Simulation summary

* VPbNaO$_{5}$ (#15): r2SCAN+U volume per atom 14.0 Å^3/atom
* Sn$_{2}$Rh$_{4}$LaCa (#187): r2SCAN hyperbolic window width 0.00 eV, interband ε$_{2}$ averaged over 800–2500 nm 36
* Ca3Al2P4 (Pnnm): r2SCAN electron polaron coupling constant α 0.836, electron polaron binding energy 33 meV, polaronic electron mass 0.43 m0, α$_{h}$ 0.975, polaronic binding energy of a hole 38 meV, polaron effective mass m$_{p}$* (holes) 0.61 m0
* Ru$_{2}$SrTe$_{5}$ (#140): r2SCAN volume per atom 35.4 Å^3/atom
* Ti4Cd2N (Fd-3m), (331) surface: r2SCAN E$_{surf}$ 1.37 J m-2
* HgS (#15), temperature: 600, bands: hse06, carriers: electrons, doping: 19: AMSET without the carriers' screening of phonons (r2SCAN's bands fitted to HSE06's, with spin-orbit coupling) electron mobility at 600 K (AMSET) 11 cm²/Vs, μ$_{e}$ (AMSET, 600 K, second-best axis) 8 cm²/Vs, fraction of electron scattering due to polar phonons in the pure crystal at 600 K 98 %, electron POP scattering rate at 600 K (undoped crystal) 297.0 per ps, AMSET-calculated mobility at 600 K for an electron concentration of 10¹⁹ cm⁻³ 10 cm²/Vs, electrical conductivity σ calculated with AMSET for 10¹⁹ cm⁻³ electron doping at 600 K 16 S/cm
* SrCaO2 (I41/amd), +3% uniaxial strain along [110]: HSEsol calculated energy band gap 4.84 eV
* AgPd$_{3}$Y$_{2}$Si$_{4}$ (#115): r2SCAN mean Y Bader volume 15.4 Å3, mean Pd Bader volume 20.8 Å3, mean Ag Bader volume 18.6 Å3, mean Si Bader volume 15.5 Å3
* Ti2FeRh (P4/mmm): r2SCAN d ln μ/d ln V of the magnetic moment μ 3.04, hydrostatic bulk modulus 174 GPa
* Rh$_{2}$GaScO$_{6}$ (#146): r2SCAN volume per atom 10.7 Å^3/atom
* Zr2Co2Ir2ZnIn (P-4m2): r2SCAN d$_{NN}$(Co–Zn) 2.70 Å, d$_{NN}$(Zr–Co) 2.70 Å, d$_{NN}$(Zr–Ir) 2.71 Å, d$_{NN}$(Ir–In) 2.76 Å
* In$_{7}$Ni$_{3}$ (#229): r2SCAN (remark: without scattering by electrons; metallic, and in good metals electrons carry most of the heat; the lattice part leaves out scattering by electrons, so may be too high) lattice thermal conductivity κ$_{a}$ at 300 K from r2SCAN BTE calculations 1.75 W/(m·K), b-axis κ$_{l}$ at T = 300 K obtained by solving the BTE with the r²SCAN functional 1.75 W/(m·K), lattice thermal conductivity along [001] at 300 K obtained by solving the BTE with r2SCAN force constants 1.75 W/(m·K), isotopically pure average lattice thermal conductivity at 300 K (r2SCAN, BTE) 1.76 W/(m·K), maximum directional lattice thermal conductivity at 300 K from the Boltzmann transport equation with r2SCAN 1.75 W/(m·K)
* IrCo$_{2}$Sr$_{3}$O$_{9}$ (#5): r2SCAN+U shifted to the HSE06 gap static refractive index n(0) 2.57, ε$_{inf}$ 6.63, refractive index at a wavelength of 589 nm 3.07, long-wavelength refractive-index anisotropy 0.064, Δn at 589 nm 0.225, threshold energy for direct absorption of 1 per micrometer 2.10 eV
* Mo$_{5}$Ta (#12): r2SCAN intraband plasma frequency 7.12 eV, root-mean-square Fermi velocity 8.10 ×10⁵ m/s, ρλ 8.30 ×10⁻¹⁶ Ω m², plasma frequency along the direction where it is lowest 6.92 eV, largest intraband plasma frequency 7.28 eV, product of resistivity and electron mean free path along the most favourable axis 8.06 ×10⁻¹⁶ Ω m²
* AmSr$_{2}$O$_{4}$ (#55): HSE06 calculated E$_{g}$^dir 2.84 eV
* Ba$_{4}$PI$_{5}$ (#12): EV93 (remark: doubtful) electron effective mass 0.62 m0